Simulation summary

| compound | space group | case | theory | remark | result |
|---|---|---|---|---|---|
| monoclinic Tl2AcPuS4 | P2/m | - | r²SCAN+rVV10 shifted to the HSE06 gap | - | calculated onset above band gap 0.44 eV; onset of direct absorption at 10 per μm 2.96 eV; direct absorption at 589 nm 0.00 per μm; efficiency of an ideal solar cell 0.5 μm thick by direct absorption 7.2 % |
| tetragonal LaCu2Zn9 | I41/amd | - | r2SCAN meta-GGA | - | formation energy -0.29 eV per atom |
| monoclinic C4H5N3 | C2/c | - | r²SCAN+rVV10 | - | mean Bader basin volume (C) 8.4 Å³; mean Bader basin volume (H) 5.0 Å³; mean Bader basin volume (N) 15.3 Å³ |
| CuSiO3 | Pmma | O 1s core level | HSE06 hybrid DFT | - | binding energy from the valence band top 528.39 eV |
| LiCo2Ge | Fm-3m | double counting: fixed, bands: pbesol, kelvin: 600 | PBEsol+DMFT at 600 K with a fixed double counting | - | magnetic ions' share of the states at the poorer edge of the gap by DMFT, taken as 0 if there is no gap or a wide band sets it 0.00 % |
| KTlBr2 | P4/mmm | - | r²SCAN+rVV10 | - | hole mass (in the ab plane) 0.41 m_e; hole mass (along c) 0.40 m_e |
| monoclinic V2O5 | Cc | titanium substitutional on vanadium, 4a site at (0.2, 0.27, 0.71) | r²SCAN with HSE06 band edges | further charges may be stable | unpaired electrons (charge +2) 1; unpaired electrons (charge -1) 0.00 |
| tetragonal CaZnGe2N4 | I-4 | - | r2SCAN meta-GGA | - | electrons per atom (filled shells, Zn 3d) 10; band centre from the valence band top (filled shells, Zn 3d) -5.57 eV; electrons per atom (filled shells, Ge 4s) 1.0; band centre from the valence band top (filled shells, Ge 4s) -10.38 eV; electrons per atom (filled shells, Ge 4p) 1.2; band centre from the valence band top (filled shells, Ge 4p) -3.94 eV |
| tetragonal ZrNbO4 | I41md | - | PBEsol+U | - | largest longitudinal e 0.22 C/m²; largest longitudinal d 1.1 pC/N; largest shear d 2.4 pC/N; size of hydrostatic d 0.6 pC/N; largest longitudinal g 2.9 mV m/N; largest thickness coupling k2 0.0 % |
| sulvanite Cu3VS4 | P-43m | missing copper atom, defect formation energy minimized over growth conditions | r²SCAN with HSE06 band edges | - | formation energy with Fermi level in mid gap 0.31 eV |
| rhombohedral Bi2GeSe4 | R-3m | missing selenium atom, direct coordinates 0 0 0.13, Wyckoff symbol 6c | DD-RSH-CAM | further charges may be stable | transition level above valence band (+2/+1) 0.74 eV; transition level below conduction band (+2/+1) 0.00 eV; transition level above valence band (+1/0) 0.74 eV; transition level below conduction band (+1/0) 0.00 eV |
| triclinic CsZrPS5 | P-1 | - | r²SCAN+rVV10 shifted to the HSE06 gap | - | refractive index at 589 nm (at 19° from a) 2.24; refractive index at 589 nm (at 28° from c) 2.38; refractive index at 589 nm (at 7° from b) 2.47 |